First-principles data

According to MACE-MPA-0 (machine-learned potential), Mg2LaSc3Zr2O2 in Fmmm has a compression modulus of 99 GPa.
At the r²SCAN level, cubic RhPdInSn in F-43m shows a modulus of elasticity in shear of 30.1 GPa, a modulus of elasticity of 84.4 GPa, a Poisson's ratio (μ) of 0.40, a density of 10.7 g/cc, a bulk modulus of 145 GPa and a universal anisotropy index A^U of 0.73.